formula	symmetry	method	cell volume V [Å³]	number of formula units Z
SrCaTi$_2$O$_6$	P4/mmm	PBEsol	116.3	1